Calculated properties

According to DFT-r2SCAN, Y2Au2Zn3 [C2/m] has an energy above the ground-state hull of 30 meV/atom, an energy of cohesion of 3.42 eV atom⁻¹, a DOS at EF of 0.45 per eV per atom, an unrenormalized Sommerfeld coefficient γ0 of 7.35 mJ/(mol K²), a density of 9.32 g/cm³ and an E_form (SOC) of -0.655 eV atom⁻¹.

At the DFT-r2SCAN level, Fe2GeSi [P4/mmm] shows an energy above the ground-state hull of 231 meV/atom, an energy of cohesion of 4.42 eV atom⁻¹, a DOS at EF of 0.11 per eV per atom, an unrenormalized Sommerfeld coefficient γ0 of 1.00 mJ/(mol K²) and a density of 8.08 g/cm³.

According to PBEsol+DMFT, Ta2MoSi2 [P4/mbm] has a γ of 7.515 mJ/(mol K²).

According to PBEsol+DMFT, HfCo2Au [P4/mmm] has a γ of 25.292 mJ/(mol K²).

According to DFT-r2SCAN, Mn7Pd9 [I4/mmm] has a specific heat (300 K) of 0.292 J/(g K) and a molar electronic heat capacity Ce of 3 J/(mol K).

According to r²SCAN+rVV10, Ca3YTe4 [Cmmm] has an energy above the ground-state hull of 21 meV/atom, an energy of cohesion of 4.44 eV atom⁻¹, a DOS at EF of 0.28 per eV per atom, an unrenormalized Sommerfeld coefficient γ0 of 5.28 mJ/(mol K²), a density of 4.84 g/cm³ and an E_form (SOC) of -1.809 eV atom⁻¹.

At the DFT-r2SCAN level, Ca2Cu4GaSi3 [P-4m2] shows an energy above the ground-state hull of 30 meV/atom, an energy of cohesion of 4.04 eV atom⁻¹, a DOS at EF of 0.36 per eV per atom, an unrenormalized Sommerfeld coefficient γ0 of 8.4 mJ/(mol K²) and a density of 4.99 g/cm³.

According to PBEsol+DMFT, Fe4Se3S3 [R32] has a γ of 40.34 mJ/(mol K²).